First-principles data

* AgGaGeO4 [I-4, tetragonal]: r2SCAN (remark: signs depend on the cell's orientation) piezoelectric matrix element e14 (stress-charge form) -0.19 C/m2, piezoelectric matrix element e15 (stress-charge form) -0.17 C/m2, piezoelectric matrix element e31 (stress-charge form) -0.25 C/m2, piezoelectric matrix element e36 (stress-charge form) -0.39 C/m2
* (NH4)3Al2(PO4)3 [C2/c, monoclinic]: r2SCAN E_above_hull 0.0 meV per atom, cohesive energy of the solid 4.60 eV per atom, density ρ 2.33 g/cm³
* Rb2MnF6 [P6_3mc, hexagonal]: r2SCAN+U Vzz(Mn) 0.178 ×10²¹ V/m², asymmetry parameter η of the Mn EFG tensor 0.00, magnitude of e²qQ/h at the Mn site 1.42 MHz, highest-frequency Mn NQR line 0.427 MHz
* Sn2S3(001) surface [P2_1/m, monoclinic], top layer Sn, then S and, on the other side, top layer S, then Sn: r2SCAN+rVV10 γ_avg 0.32 J/m², mean surface stress (fxx + fyy)/2 (tension positive) 0.6 N/m
* Li2CdGeSe4 [I-42m, tetragonal]: PBEsol enthalpy of formation -0.64 eV per atom
* K2FeP2O7 [P-421m]: HSE06 electronic part of the relative permittivity (εel) 2.36, refractive index 1.54, birefringence δ 0.050, optical reflectivity at photon energies below Eg 0.045, electronic part of the polarisability (αel) 13.5 Å³ per formula unit
* Cr [Im-3m]: rev-vdW-DF2 elastic stiffness constant C33 477 GPa, elastic stiffness constant C44 98.6 GPa, elastic stiffness constant C66 98.6 GPa; vs experiment: C44 = 100 GPa (bcc, single crystal, 300 K, adiabatic)
* fresnoite-type Sr2TiSi2O8: r2SCAN average Bader volume of Sr 18.1 Å³, average Bader volume of Ti 7.6 Å³, average Bader volume of Si 2.8 Å³, average Bader volume of O 16.0 Å³